Calculated properties

platinum monogermanide (PtGe) in P6₃/mmc, #194
functional: LDA
lowest optical phonon at the zone centre (negative if imaginary): 57.12 cm⁻¹

Hg₃CdSTe₃ in Pmm2, #25
functional: PET-OMAD-S (machine-learned potential)
lowest optical phonon at the zone centre (negative if imaginary): 17.67 cm⁻¹

CuAl2-type In₂Cu
functional: PBEsol
lowest optical phonon at the zone centre (negative if imaginary): 72.63 cm⁻¹
resistivity from phonons at 300 K (in the basal plane): 6.235 μΩ cm
resistivity from phonons at 300 K (along c): 5.851 μΩ cm
electron-phonon coupling constant λ: 0.442
electrons' mean free path at 300 K: 14.42 nm

MoNi₆Si₆ in P6/mmm, #191
functional: GFN1-xTB (tight binding)
lowest optical phonon at the zone centre (negative if imaginary): -102.0 cm⁻¹